DFT results

crystal & space group & functional & result \\
\hline
Ti-Mo-Sn compound Ti$_2$MoSn & Cmcm & DFT-HSE06 & unit cell volume (Z = 4) 271.0 Å³ \\
Ti-Mn-Co compound Ti$_2$MnCo & P4/mmm & DFT (LDA) & unit cell volume 48.75 Å³; number of atoms in the cell 4 \\
yttrium scandium nitride (YScN$_2$) & P4/mmm & DFT (LDA) & unit cell volume 50.06 Å³; number of formula units Z 1 \\
Cu2ClI & R-3m & GFN1-xTB (tight binding) & unit cell volume (hexagonal axes) 246.2 Å³; number of formula units Z 3 \\
lithium calcium aluminum fluoride (LiCaAlF$_6$) & P-31c & PBE0 & unit cell volume 211.1 Å³; number of formula units Z 2; volume per atom 11.73 Å³ \\
Ga$_3$AsTe$_2$ & P6$_3$/mcm & DFT-r2SCAN & unit cell volume 767.8 Å³; number of atoms in the cell 24 \\
Ca2SnO4 & Imma & DFT-PBEsol & unit cell volume 406.7 Å³; number of formula units Z 4 \\
magnesium lead tin telluride (MgPb$_3$Sn$_2$Te$_6$) & P3m1 & PET-OMAD-S (machine-learned potential) & unit cell volume 375.9 Å³; number of formula units Z 1 \\
rubidium yttrium sulfide (RbYS$_2$) & R-3m & PET-OMAD-S (machine-learned potential) & unit cell volume (hexagonal axes, 12 atoms) 316.7 Å³ \\
Cs$_2$TlSbI$_6$ & R-3 & r2SCAN+rVV10 & unit cell volume (hexagonal axes, Z = 3) 1417 Å³ \\
Hf3PbO8 & P-43m & r2SCAN+SOC & unit cell volume (Z = 1) 136.0 Å³ \\
zinc blende TaC & - & DFT-PBE & unit cell volume 112.9 Å³; number of atoms in the cell 8 \\
tin sulfide (Sn$_3$S$_4$) & R-3m & r2SCAN+rVV10 & unit cell volume (hexagonal axes) 493.1 Å³; number of atoms in the cell 21 \\
magnesium mercury sulfide (MgHg$_4$S$_5$) & I-4m2 & r2SCAN+rVV10 & unit cell volume 498.6 Å³; number of formula units Z 2 \\
TaNiGeSi & Pm & DFT-PBEsol & unit cell volume 114.7 Å³; number of atoms in the cell 8 \\
SiCN2 & Pmn21 & r2SCAN+D3(BJ) & unit cell volume (Z = 2) 70.94 Å³ \\